Simulation summary

Sb in Fm-3m, #225 by PBE -> unit cell volume 109.3 Å³, number of atoms in the cell 4
Mg2HfTiO6 in R3, #146 by SevenNet-0+D3(BJ) (machine-learned potential) -> unit cell volume (hexagonal axes) 649.8 Å³, number of formula units Z 6
CaCAs2 in R-3m by PET-OMat-S (machine-learned potential) -> unit cell volume (hexagonal axes) 371.1 Å³, number of atoms in the cell 12
CsMg4PAs2 in P4/mmm, #123 by PBEsol -> unit cell volume 205.6 Å³, number of formula units Z 1, volume per atom 25.70 Å³
Ca2RhIrGe2 in Ibam, #72 by r2SCAN -> unit cell volume (24 atoms) 484.8 Å³, volume per atom 20.20 Å³
Cu2HgSnS4 in I-42m by SOGGA -> unit cell volume (Z = 2) 329.5 Å³, volume per atom 20.59 Å³
Sb2(NH3)NHCl12 in P1 by r2SCAN+D3 -> unit cell volume (20 atoms) 453.8 Å³
FeUI6 in C2/m, #12 by r2SCAN+U+rVV10 -> unit cell volume 638.1 Å³, number of atoms in the cell 16